| crystal | symmetry | case | functional | remark | highest zone-center phonon [cm⁻¹] |
|---|---|---|---|---|---|
| sulfur trioxide | No. 14 | biaxially strained by +1.5% in the (001) plane | rVV10 | without LO-TO splitting | 1427 |
| CuGa3As2Se2 | No. 115 | P = 1.5 GPa | PET-MAD-S 1.6 (machine-learned potential) | without LO-TO splitting | 276 |
| AgPdSn2F11 | No. 12 | - | r2SCAN | has imaginary modes; without LO-TO splitting | 614 |
| FePt2Ag | No. 123 | - | r2SCAN+rVV10 | without LO-TO splitting | 247 |
| Cd3S2Te | No. 160 | - | PBEsol | without LO-TO splitting | 285 |
| ordered Cd0.75Hg0.25Se0.25Te0.75 | No. 160 | - | PET-OMAD-S (machine-learned potential) | without LO-TO splitting | 167 |
| In4BP5 | No. 160 | - | r2SCAN | without LO-TO splitting | 711 |
| ordered Hg0.5Zn0.5S | No. 8 | - | r2SCAN | without LO-TO splitting | 322 |
| CoPdNi2 | No. 187 | - | EAM (force field) | without LO-TO splitting | 293 |
| MoPt2 | No. 71 | [010] axis strained uniaxially by -3% | r2SCAN | without LO-TO splitting | 187 |
| FePd6Au5 | Cmmm | - | r2SCAN | without LO-TO splitting | 191 |
| MgSn5 | Cmmm | - | HSE06 | doubtful: it relaxed to a cell whose proportions differ from the given one's by over 8%; without LO-TO splitting | 154 |
| Z-phase TaCrN | - | biaxially strained by +0.75% in the (001) plane | HSE06 | without LO-TO splitting | 599 |
| Mn3NbZn8 | No. 156 | - | PET-OMat-S (machine-learned potential) | without LO-TO splitting | 326 |
| Pd2InF8 | No. 12 | - | HISS | without LO-TO splitting | 633 |
| Zr3WN6 | No. 36 | - | r2SCAN | without LO-TO splitting | 943 |